First-principles data

DFT (r2SCAN) run on niobium(IV) carbide (#187), spin-unpolarized finished: ρ_calc = 7.51 g/cm3, E_coh per atom = 7.22 eV per atom, D(E_F) = 0.793 per eV per atom; vs measured: NbC (NaCl type, Fm-3m): cohesive energy 8.16 eV per atom; NbC (face-centred cubic, Fm-3m): density 7.82 g/cm³
hybrid DFT (HSE06) run on Sr2Mg12Sn7 (#147) finished: theoretical electronic band gap E_g with SOC included = 0.00 eV
r²SCAN with HSE06 band edges run on BaSn(PO4)2 (C2/m), K on Ba's site, in the growth that favours it most (remark: further charges may be stable) finished: defect formation energy ΔH_D,q (q = 0, E_F = E_V) = 1.26 eV, defect formation energy ΔH_D,q (q = -1, E_F = E_V) = 2.85 eV
hybrid DFT (HSE06) run on KCaCo2Cl8 (#2) finished: size of the largest magnetic moment inside any cobalt atomic sphere = 2.72 μB, size of the largest magnetic moment inside any chlorine atomic sphere = 0.22 μB
DFT (r2SCAN) run on InGaAs2(110) covered by Au finished: interface energy E_int = 0.526 J/m^2
rev-vdW-DF2 run on AsTe2 (#5) finished: E_f = 0.0 eV per atom
DFT (r2SCAN) run on Y2TeO6 (P212121) finished: magnetic moment = 0.0 μB/atom
r²SCAN with HSE06 band edges run on CdZn4Se5 (I-4m2), interstitial Zn, in the growth that favours it most (remark: further charges may be stable) finished: defect formation energy at mid-gap = 1.37 eV
DFT (r2SCAN) run on Hf3IrCu2 (#164) finished: shear modulus G = 55.1 GPa, elastic modulus = 148 GPa, Poisson's ratio = 0.35, ρ_calc = 13.9 g/cm3, bulk modulus under hydrostatic loading = 159 GPa, universal anisotropy index A^U = 0.32
DFT (r2SCAN) run on Rb2KAg9Au6(10-12) surface (#191) finished: surface formation energy = 0.7 J/m^2
DFT (r2SCAN) run on Sr2Pd4Bi3As (#115) finished: magnitude of e²qQ/h at the As site = 66.4 MHz, highest As NQR frequency = 33.2 MHz
DFT (r2SCAN) run on RbV5S8 (#8) finished: E_f = -1.3 eV per atom